First-principles data

We ran PET-OMAD on sulvanite Cu$_{3}$NbS$_{4}$ (P-43m) (temperature: 300) and found that its lattice thermal conductivity along the most conductive direction at 300 K from the Boltzmann transport equation with a machine-learned potential is 4.57 W m⁻¹ K⁻¹, its MLIP-BTE phonon thermal conductivity at 300 K, minimised over all directions is 4.57 W m⁻¹ K⁻¹, its max/min LTC anisotropy at 300 K (MLIP-BTE) is 1.00, its orientation-averaged phonon thermal conductivity at 300 K excluding phonon-isotope scattering (BTE with MLIP force constants) is 4.61 W m⁻¹ K⁻¹, its mean frequency-normalised phonon linewidth at 300 K from MLIP-based Boltzmann transport is 2.5 % and its phonon mean free path at 50% cumulative lattice thermal conductivity at 300 K (BTE, machine-learning potential) is 42.1 nm.